r2SCAN with HSE06 band edges predicts that a H interstitial (H(i)) in Sr(OH)2 (Pnma) (in the growth that favours it most) has a formation energy for EF in the middle of the band gap of 0.80 eV.
hybrid DFT (HSE06) gives substitutional Al on the Ge site (AlGe) in alpha-quartz GeO2 a (−1/0) charge transition level above the VBM of 1.56 eV and a (−1/0) charge transition level below the CBM of 4.04 eV.
r2SCAN+rVV10 gives C4H12Cu3N20 (P-1) a number of electrons in occupied 3d states per Cu atom of 9.3, a mean energy of the filled copper 3d states measured from the valence band edge of -2.48 eV, a number of electrons in occupied 2p states per C atom of 3.0, a mean energy of the filled carbon 2p states measured from the valence band edge of -5.71 eV, a number of electrons in occupied 2p states per N atom of 3.3 and a mean energy of the filled nitrogen 2p states measured from the valence band edge of -5.44 eV.
DFT (r2SCAN) predicts that Mg3Au8 (C2/m) has a CIE 1976 lightness of 88, a color coordinate a* of 1, a CIELAB yellow-blue coordinate b* of 15 and a C* of 15.
r2SCAN+rVV10 gives Tl3YI6 (C2) a mean Tl Bader volume of 33.3 Å^3, a mean Y Bader volume of 16.1 Å^3 and a mean I Bader volume of 52.0 Å^3.
PET-OMat-S (machine-learned potential) gives Hf4CrC2Te (P-6m2) (remark: without LO-TO splitting) a highest Γ-point phonon frequency of 535 1/cm.
r2SCAN+rVV10 with HSE06 band edges gives substitutional Al on the Sn site (AlSn) in 1T-SnSe2 (P-3m1) (in the growth that favours it most) a formation energy for EF in the middle of the band gap of 0.63 eV.
DFT (r2SCAN) gives MoFeB2 (Amm2) a real dielectric function ε1(633 nm) of 1.1 and an ε2 at 633 nm of 24.
PBEsol+DMFT predicts that NiHfN2 (I41/amd) (remark: not the ground state) has a largest screened d-shell local moment in the paramagnetic phase of 1.735 μB and a max. d-shell μ_inst of 1.833 μB.
hybrid DFT (HSE06) gives the W–C complex (WMo–CS) in molybdenite (MoS2) (P63/mmc) (remark: shallow levels aren't counted) a maximum stable defect charge q of 0 e and a min. stable charge state of -1 e.
DFT (r2SCAN) predicts that NaCrHfS4 (P2/m) has a b-axis electron effective mass of 0.27 mₑ, an electron effective mass me* at 21° from a of 6.7 mₑ and an electron m* at 20° relative to [101] of 22 mₑ.
DFT (r2SCAN) gives the W3Al (110) surface (Pm-3n) (half a layer of Al termination above W) a surface formation energy of 3.15 J/m^2.